{"formula": "Nb3S4(10-10) (P63/m)/AgGaS2(101) (I-42d) stack", "xc": "r2SCAN+rVV10", "remark": "this method failed a lab check: work of separation", "separation work [J/m2]": 1.10}
{"formula": "TaNi2(110) (I4/mmm)/K2O(111) (Fm-3m) stack", "xc": "r2SCAN+rVV10", "remark": "this method failed a lab check: work of separation", "separation work [J/m2]": 1.59}